First-principles data

Ti2CrB2 in #127
functional: DFT (r2SCAN)
unit cell volume (10 atoms): 107.5 Å³

BaGa4Se7 in #7
functional: rVV10
unit cell volume (24 atoms): 659.5 Å³
volume per atom: 27.48 Å³

AgAlTiSe4 in #82
functional: PET-OMAD-S (machine-learned potential)
unit cell volume (Z = 2): 354.2 Å³

InBAs2 in #160
functional: PET-OMAD-S (machine-learned potential)
unit cell volume (hexagonal axes, 12 atoms): 244.1 Å³

InGaNAs in #156
functional: DFT (PBE)
unit cell volume: 78.89 Å³
number of atoms in the cell: 4
volume per atom: 19.72 Å³

SrSO3 in #11
functional: DFT (r2SCAN)
unit cell volume: 141.4 Å³
number of atoms in the cell: 10

Cs2NbVSe6 in #8
functional: DFT (r2SCAN)
unit cell volume (20 atoms): 611.4 Å³
volume per atom: 30.57 Å³

Na4AgTeO6 in C2/c
functional: DFT (r2SCAN)
unit cell volume: 593.8 Å³
number of formula units Z: 4

CsCuCdS2 in #119
functional: DFT (r2SCAN)
unit cell volume (Z = 2): 248.5 Å³
volume per atom: 24.85 Å³

Sr5Ca3Ru2N8 in #1
functional: hybrid DFT (HSE06)
unit cell volume: 303.2 Å³
number of formula units Z: 1

Ga3AlP2Bi2 in #156
functional: DFT (PBEsol)
unit cell volume: 203.7 Å³
number of formula units Z: 1

Nb3SnS8 in #44
functional: PBE+D3(BJ)
unit cell volume: 473.0 Å³
number of formula units Z: 2
volume per atom: 19.71 Å³